Compound	Symmetry	Theory	Result
trigonal ScTlTe2O8	P-3m1	MACE-MPA-0 (machine-learned potential)	unit-cell volume (Z = 1) 233.3 Å³
rhombohedral HfSi5C6	R3	MS1	volume of the unit cell (hexagonal axes) 402.4 Å³; number of formula units Z 3; volume per atom 11.18 Å³
antiperovskite Ca3SnO	Pm-3m	r2SCAN50	unit cell volume 111.2 Å³; number of atoms in the cell 5
tetragonal CaMn4C4	I4/m	r2SCAN	unit-cell volume (18 atoms) 191.9 Å³
trigonal HfW4NbC6	P3m1	WC	volume of the conventional unit cell (Z = 1) 128.6 Å³; volume per atom 10.72 Å³
rhombohedral In2Te3	R-3c	PBEsol	unit cell volume (hexagonal axes) 959.0 Å³; number of atoms in the cell 30
elpasolite Rb2KScF6	-	PBEsol	volume of the conventional unit cell (40 atoms) 730.2 Å³; volume per atom 18.25 Å³
ZrTa4C5	C2/m	PBEsol	volume of the conventional unit cell 224.8 Å³; number of formula units Z 2